| formula | space group | system | method | remark | result |
|---|---|---|---|---|---|
| B5 I1 O9 Pb2 | Pnn2 | - | r2SCAN | - | theoretical Eg 3.64 eV |
| B2 Nb2 Ru1(101) surface | P4/mnc | - | r2SCAN | on (101), O next to Nb, H to Nb and Ru | kinetic barrier to dissociation of surface-bound H2O with the r2SCAN meta-GGA 0.40 eV; r2SCAN energy of H2O fragments coadsorbed on neighboring sites -1.93 eV; r2SCAN TS energy for H2O dissociation relative to the gas-phase molecule and clean surface -0.592 eV |
| Al4 La1 Zr1 | F-43m | - | r2SCAN | metallic, and in good metals electrons carry most of the heat | B/G 1.51; longitudinal speed of sound 6.02 km/s; transverse sound velocity 3.57 km/s; mean acoustic wave velocity 3.96 km/s; Debye temperature (ΘD) 433 K; minimal lattice thermal conductivity (k_min) 0.99 W m⁻¹ K⁻¹ |
| Ag1 Cu4 Dy1 | F-43m | - | r2SCAN | - | nearest-neighbour spacing d(Cu–Cu) 2.48 Å; dNN(Cu–Ag) 2.93 Å; dNN(Dy–Cu) 2.93 Å |
| Ti2 Zn17 | R-3m | - | r2SCAN | - | formation enthalpy -0.07 eV per atom |
| La1 O2 Rb1 | R-3m | Va_{O}⁰ center, μ_O at the O-rich limit | r2SCAN | - | unrelaxed defect formation energy 7.00 eV; net magnetic moment change Δμ 0.0 Bohr magnetons |
| Hf1 Se1 | P63/mmc | - | r2SCAN | - | reflectance at a wavelength of 450 nm 48 %; reflectance at a wavelength of 550 nm 47 %; reflectance at a wavelength of 633 nm 50 %; reflectance at a wavelength of 650 nm 51 % |
| Al1 Au1 Ta2(100) surface | I4/mmm | 7.8 Å slab | PBEsol | - | surface formation energy 2.39 J/m² |
| Co1 Ni3 | P63/mmc | - | r2SCAN | - | density 9.21 g cm⁻³; E_hull (compound itself excluded from the hull) 37 meV/atom; crystal binding energy relative to isolated atoms 4.65 eV per atom; total DOS at the Fermi energy 1.29 per eV per atom |
| C11H15N3O3S | P-1 | - | HSE06 | - | theoretical Eg 4.06 eV |
| C1 Dy2 N2 O2 | P-3m1 | - | r2SCAN | without LO-TO splitting | highest optical phonon frequency at Γ 2134 cm-1 |
| Nb2 Se9 | P-1 | electrons as charge carriers | r²SCAN + spin-orbit coupling | The undoped crystal's own electrons and holes change the coefficient by 10 μV/K or more up to 10¹⁹ per cm³ at 900 K, and the second set's often at heavier doping and lower temperature too. Those values hang on the gap, and on giving electrons and holes the same relaxation time. r2SCAN usually makes a gap too narrow. HSE06 gives these bands a gap of 1.48 eV | (S²σ/τ)_max at T = 300 K 13 ×10¹⁰ W/(m K² s); (S²σ/τ)_max at T = 600 K 23 ×10¹⁰ W/(m K² s); (S²σ/τ)_max at T = 900 K 27 ×10¹⁰ W/(m K² s) |